Computed values

formula; symmetry; theory; elastic tensor component C44 [GPa]; Poisson's ratio νH in the Hill approximation; polycrystalline longitudinal sound velocity [km/s]; transverse wave speed cT in a polycrystalline solid [km/s]; elastic Debye temperature θD [K]
rhombohedral NaLuSb2O6; #146; SevenNet-l3i5 (machine-learned potential); 29.32; 0.231; 4.012; 2.372; 320.7